NaAmO2 (I41/amd) was studied in DFT (r2SCAN), where its spectral width of the hyperbolic regime equals 0.00 eV and its absorptive part ε_2 of the interband dielectric function averaged from 800 to 2500 nm equals 5.2.

Within DFT (r2SCAN), Pb3Au2Ca3 (P-62m) is found to have a spectral width of the hyperbolic regime of 0.00 eV and an absorptive part ε_2 of the interband dielectric function averaged from 800 to 2500 nm of 35.

PtNi3Hf4 (Pmm2) was studied in DFT (r2SCAN), where its spectral width of the hyperbolic regime equals 0.00 eV and its absorptive part ε_2 of the interband dielectric function averaged from 800 to 2500 nm equals 44.

Ga2InNi9 (P4/mmm) was studied in DFT (r2SCAN), where its spectral width of the hyperbolic regime equals 0.00 eV and its absorptive part ε_2 of the interband dielectric function averaged from 800 to 2500 nm equals 56.

La2Cu3Zn6 (P-62m) was studied in DFT (r2SCAN), where its spectral width of the hyperbolic regime equals 0.00 eV and its absorptive part ε_2 of the interband dielectric function averaged from 800 to 2500 nm equals 55.

Within DFT (r2SCAN), TiBiS2 (P2/c) is found to have a spectral width of the hyperbolic regime of 0.00 eV and an absorptive part ε_2 of the interband dielectric function averaged from 800 to 2500 nm of 21.

Within DFT (r2SCAN), PtNb6Ti2 (C2/m) is found to have a spectral width of the hyperbolic regime of 0.00 eV and an absorptive part ε_2 of the interband dielectric function averaged from 800 to 2500 nm of 67.

La3Y2NbN6 (C2/m) was studied in DFT (r2SCAN), where its spectral width of the hyperbolic regime equals 0.00 eV and its absorptive part ε_2 of the interband dielectric function averaged from 800 to 2500 nm equals 6.3.

Y6SbP2S3 (C2/m) was studied in DFT (r2SCAN), where its spectral width of the hyperbolic regime equals 0.00 eV and its absorptive part ε_2 of the interband dielectric function averaged from 800 to 2500 nm equals 10.

Within DFT (r2SCAN), Sc8Ge3SbTe4 (R-3m) is found to have a spectral width of the hyperbolic regime of 0.00 eV and an absorptive part ε_2 of the interband dielectric function averaged from 800 to 2500 nm of 8.8.

Within DFT (r2SCAN), CaY2Mg (P4mm) is found to have a spectral width of the hyperbolic regime of 0.00 eV and an absorptive part ε_2 of the interband dielectric function averaged from 800 to 2500 nm of 34.

Within DFT (r2SCAN), divanadium phosphide (V2P) (Pnma) is found to have a spectral width of the hyperbolic regime of 0.00 eV and an absorptive part ε_2 of the interband dielectric function averaged from 800 to 2500 nm of 49.

Ga2AgBa (R-3m) was studied in DFT (r2SCAN), where its spectral width of the hyperbolic regime equals 0.00 eV and its absorptive part ε_2 of the interband dielectric function averaged from 800 to 2500 nm equals 22.

Zn4Sr2Ba (Immm) was studied in DFT (r2SCAN), where its spectral width of the hyperbolic regime equals 0.00 eV and its absorptive part ε_2 of the interband dielectric function averaged from 800 to 2500 nm equals 39.

Within DFT (r2SCAN), CuY5Se4 (C2/m) is found to have a spectral width of the hyperbolic regime of 0.00 eV and an absorptive part ε_2 of the interband dielectric function averaged from 800 to 2500 nm of 28.

In4AuRh2 (R-3m) was studied in DFT (r2SCAN), where its spectral width of the hyperbolic regime equals 0.00 eV and its absorptive part ε_2 of the interband dielectric function averaged from 800 to 2500 nm equals 41.